Computed values

With r2SCAN+rVV10, we obtain for Sr4N2ICl [R-3m] a distance to the next valence band of 0.00 eV.
Calculations on C11H14ClN3O [P21, No. 4] with r2SCAN+rVV10 yield a distance to the next valence band of 0.00 eV.
With r²SCAN, we obtain for GaRhS3 [Pnma] a distance to the next valence band of 0.00 eV.
Calculations on C6H8N2O6 [C2/c, No. 15] with r2SCAN+rVV10 yield a distance to the next valence band of 0.00 eV.
Calculations on CsRbK2Sb2O5 [Cm] with r²SCAN yield a distance to the next valence band of 0.33 eV.
With r²SCAN, we obtain for Na2Ba3C4N8 [P21/c, No. 14] a distance to the next valence band of 0.00 eV.
Calculations on orthorhombic cesium molybdate with r²SCAN yield a distance to the next valence band of 0.00 eV.
Calculations on Ag2KCs3Sb2 [Pm, No. 6] with r2SCAN+rVV10 yield a distance to the next valence band of 0.25 eV.
Calculations on 1T-tin diselenide [P-3m1, No. 164] with r2SCAN+rVV10 yield a distance to the next valence band of 0.00 eV.
Calculations on MgCu2SiTe3S [Cm, No. 8] with r2SCAN+rVV10 yield a distance to the next valence band of 0.03 eV.
Calculations on X2-Y2SiO5 [C2/c] with r²SCAN yield a distance to the next valence band of 0.06 eV.
Calculations on GaInO3 [R-3, No. 148] with r²SCAN yield a distance to the next valence band of 0.03 eV.